InZn2LiTe4 [#121] / HSE06+D3 / total magnetic moment per formula unit 0.00 μB
Pd4Ni12B [#63] / DFT-r2SCAN (remark: the magnetic order is undecided) / total magnetization per formula unit 0.00 μB
ThBe2Ge2 [P-3m1] / DFT-r2SCAN / net magnetic moment 0.00 μB per formula unit
Ni2Mn3VP6O24 [#1] / r2SCAN+U / magnetic moment per formula unit 2.00 μB
Ti3MgN4 [#221] / DFT-r2SCAN / magnetic moment 0.00 μB per formula unit
Sn8Ni17Mn7 [#225] / DFT-r2SCAN / net magnetic moment 31.80 μB per formula unit
He2NiMoF6 [#225] / DFT-r2SCAN / net magnetic moment 4.0 μB/formula unit
CF4 [#217] / rev-vdW-DF2 / magnetic moment 0.00 μB/formula unit
MnPtP [F-43m] / DFT-PBEsol (remark: another spin order may be lower) / net magnetic moment 4.00 μB/formula unit
VP2S6 [R3] / rVV10 (remark: another spin order may be lower) / magnetic moment 1.00 μB/formula unit
Ni2TeS2 [#31] / r2SCAN+rVV10 / total magnetic moment per formula unit 0.00 μB
GaCo4Fe2Ti3Ge2 [#156] / DFT-r2SCAN / total spin moment per formula unit 0.00 μB
RuSrO3 [#150] / DFT-r2SCAN / magnetic moment per formula unit 0.00 μB
Fe2BaH6 [#191] / GAM (remark: other calculations of this phase find no net moment) / magnetic moment 5.24 μB per formula unit
InCoHf [#189] / DFT-r2SCAN / total spin moment 0.3 μB per formula unit
V3LiO6 [#146] / DFT-r2SCAN / total magnetic moment 4.0 μB per formula unit
Fe4LaSi3O12 [#148] / r2SCAN+U / magnetic moment 7.0 μB per formula unit
hexagonal GdO3H3 / DFT-r2SCAN / magnetic moment 0.00 μB/formula unit
Ga2Ni2O5 [#12] / r2SCAN+U / total spin moment 0.00 μB per formula unit
Ta2Mo2S3Te5 [#156] / rVV10 (remark: another spin order may be lower) / net magnetic moment 0.82 μB per formula unit
CuIrBa2O6 [#87] / DFT (LDA) (remark: doubtful) / magnetic moment per formula unit 0.00 μB
Co6PdPt [P63/mmc] / DFT-r2SCAN / magnetic moment per formula unit 12.09 μB
murdochite-type MnMg6O8 / r2SCAN+U / total magnetic moment 0.00 μB per formula unit
LiSi2N3 [Cmc21] / DFT-HSE06 / total spin moment 0.00 μB per formula unit
CuFeS3 [#148] / DFT-PBEsol / magnetic moment per formula unit 0.00 μB
Zr3Mo2Si3C [P63/mcm] / DFT-r2SCAN / total spin moment 0.00 μB per formula unit
InHf2B [#194] / DFT-r2SCAN / total spin moment 0.00 μB/formula unit
Fe14MnTi6Si7 [#148] / DFT-r2SCAN / magnetic moment 3.00 μB/formula unit
Ni3Fe2Mn [#129] / DFT-HSE06 (remark: another spin order may be lower) / total spin moment per formula unit 11.45 μB
CrSi [P4/nmm] / DFT-r2SCAN / total magnetic moment 0.00 μB/formula unit
ZrFeP [Pnma] / DFT-r2SCAN / total spin moment per formula unit 0.00 μB
Bi3Lu5 [#193] / DFT-r2SCAN / total spin moment 0.95 μB/formula unit